Crystal	Space group	Functional	Result
K2AuO2	I4/mmm	r2SCAN meta-GGA	energy separation to the next valence band of the same spin 0.28 eV
Ba2CoB2O6	C2/m	r²SCAN+U	energy separation to the next valence band of the same spin 0.22 eV
AgCu2MgO10Se2	P1	r2SCAN meta-GGA	energy separation to the next valence band of the same spin 0.07 eV
FeBa3NaO6	R-3c	r²SCAN+U	energy separation to the next valence band of the same spin 0.00 eV
MnBe2Br6	Ibam	r²SCAN+U+rVV10	energy separation to the next valence band of the same spin 0.00 eV
Bi2YbO4I	P4/mmm	r2SCAN meta-GGA	energy separation to the next valence band of the same spin 0.15 eV
MgCoSi2O6	Pbca	r²SCAN+U	energy separation to the next valence band of the same spin 0.00 eV
MnTl2F4	I4/mmm	r²SCAN+U	energy separation to the next valence band of the same spin 0.16 eV
BaZnCm2S5	I4/mcm	r2SCAN meta-GGA	energy separation to the next valence band of the same spin 0.10 eV
Tl3Sc3PaSe8	R-3m	r²SCAN+rVV10	energy separation to the next valence band of the same spin 0.65 eV
MoK2I2Cl4	C2/m	r²SCAN+U+rVV10	energy separation to the next valence band of the same spin 0.04 eV
PuFePbO5	C2/c	r²SCAN+U	energy separation to the next valence band of the same spin 0.00 eV
HfURa2O6	Fm-3m	r²SCAN+U	energy separation to the next valence band of the same spin 0.39 eV
MnTlBr2Cl	P4/mmm	r²SCAN+U+rVV10	energy separation to the next valence band of the same spin 0.01 eV
MnNa2P2O7	P1	r²SCAN+U	energy separation to the next valence band of the same spin 0.21 eV; E_VBM − E_VBM(opposite spin) 0.18 eV
PuPbTl2S4	P2/m	r²SCAN+rVV10	energy separation to the next valence band of the same spin 0.62 eV